First-principles data

BN: monolayer hexagonal BN with 1 B, 1 F and 1 O added, and 2 N removed, structure 792fed by PBEsol => E_rel (start = 0) 0.50 eV
HfO2: monoclinic HfO2 with 2 Ta added, and 2 Hf and 1 O removed, in charge state +2, structure e92844 by r2SCAN => E_rel (start = 0) -0.34 eV
TiN: the TiN(001) surface with 2 O, 1 W and 3 H added, structure 69eed7 by PBEsol => E_rel (start = 0) 0.54 eV
GaAs: GaAs with 1 As, 1 Zn and 1 H added, and 2 Ga removed, in charge state −2, structure e239ca by r2SCAN => E_rel (start = 0) -1.10 eV